Simulation summary

- SnNiCo [P6₃/mmc]: r2SCAN+rVV10 crystallographic density Dx 9.59 g/cm^3, decomposition energy (negative if stable) 153 meV/atom, crystal binding energy relative to isolated atoms 4.46 eV atom⁻¹, electronic DOS g(EF) 0.53 per eV per atom
- InMg₄Ca₃Sr₂ [R-3m]: PBE crystallographic density Dx 2.58 g/cm^3, decomposition energy (negative if stable) 39 meV/atom, crystal binding energy relative to isolated atoms 1.88 eV atom⁻¹, electronic DOS g(EF) 0.81 per eV per atom